DFT results

1. GeSi4 (C2/m, No. 12): DFT-PBE unit cell volume (20 atoms) 422.3 Å³
2. Sr16CuCo7Mo8O48 (P-1, No. 2): r2SCAN+U unit cell volume (Z = 1) 991.2 Å³, volume per atom 12.39 Å³
3. Ca3Cu3(PO4)4 (P21/c): DFT-r2SCAN unit cell volume (Z = 2) 636.0 Å³
4. α-NaCoO2: MACE-MPA-0 (machine-learned potential) unit cell volume (hexagonal axes) 120.2 Å³, number of formula units Z 3
5. Al6WO12 (R-3, No. 148): DFT-r2SCAN unit cell volume (hexagonal axes, 57 atoms) 515.7 Å³
6. PbSnO2Se (P4/mmm): DFT-PBEsol unit cell volume (Z = 1) 90.26 Å³
7. IrCoNiSi6 (P3m1, No. 156): DFT-PBEsol unit cell volume (9 atoms) 122.1 Å³, volume per atom 13.57 Å³
8. Cu2PbSnTe4 (I-4, No. 82): PBE+D3 unit cell volume (Z = 2) 531.7 Å³, volume per atom 33.23 Å³
9. lanarkite (Pb2O(SO4)): r2SCAN+rVV10 unit cell volume 488.3 Å³, number of formula units Z 4
10. Ni3Sb5Te (P2/m, No. 10): DFT-r2SCAN unit cell volume 385.6 Å³, number of atoms in the cell 18
11. MgZnSe2 (P-4m2): r2SCAN+rVV10 unit cell volume 96.80 Å³, number of atoms in the cell 4
12. B2 YP: PET-OMat-S (machine-learned potential) unit cell volume (2 atoms) 41.96 Å³
13. Sn2SbTeSe3 (C2, No. 5): SevenNet-0 (machine-learned potential) unit cell volume (28 atoms) 872.3 Å³
14. Al7NSb6 (I-4m2, No. 119): DFT-PBEsol unit cell volume 711.0 Å³, number of atoms in the cell 28, volume per atom 25.39 Å³
15. CsAuTe (Cmcm, No. 63): DFT-r2SCAN unit cell volume (12 atoms) 519.6 Å³
16. BaCaMgMoO6 (F-43m, No. 216): DFT (LDA) unit cell volume (40 atoms) 485.5 Å³
17. Ca2GaSbO6 (I4/m, No. 87): mBEEF unit cell volume (20 atoms) 233.5 Å³
18. Tl2Co3AcF12 (R-3, No. 148): r2SCAN+U unit cell volume (hexagonal axes, 54 atoms) 823.0 Å³
19. Be4TeSe3 (P-43m): DFT-PBE unit cell volume 149.9 Å³, number of atoms in the cell 8
20. ScMn2B6 (Immm): SevenNet-l3i5 (machine-learned potential) unit cell volume 154.8 Å³, number of atoms in the cell 18
21. ReMn7N2 (P4/mmm, No. 123): DFT-r2SCAN unit cell volume 121.0 Å³, number of formula units Z 1
22. Mn2SnGe (P6/mmm, No. 191): DFT-r2SCAN unit cell volume (24 atoms) 415.0 Å³, volume per atom 17.29 Å³
23. Mg3OsH6 (Cm, No. 8): DFT-r2SCAN unit cell volume (Z = 2) 201.2 Å³
24. MoGa2 (P6222, No. 180): DFT-HSE06 unit cell volume 136.8 Å³, number of formula units Z 3, volume per atom 15.20 Å³
25. PdAg4Zn4 (I4/mmm, No. 139): DFT-r2SCAN unit cell volume (Z = 2) 278.2 Å³
26. Sn2PbSi (I-42d, No. 122): r2SCAN+SOC unit cell volume 514.6 Å³, number of atoms in the cell 16
27. TaGeSi (Cmmm, No. 65): DFT-r2SCAN unit cell volume (Z = 4) 183.6 Å³
28. BaGa2Au3 (P-3m1): PET-OMAD-S (machine-learned potential) unit cell volume 130.2 Å³, number of formula units Z 1
29. GeSi3 (P3m1, No. 156): PET-OMAD-S (machine-learned potential) unit cell volume 82.36 Å³, number of atoms in the cell 4
30. KZr3Te2 (P4/mmm, No. 123): DFT-r2SCAN unit cell volume (Z = 1) 159.0 Å³
31. WNb (P21/m, No. 11): DFT-r2SCAN unit cell volume 67.08 Å³, number of atoms in the cell 4
32. Cu7TlP16 (P1, No. 1): DFT-r2SCAN unit cell volume 423.1 Å³, number of formula units Z 1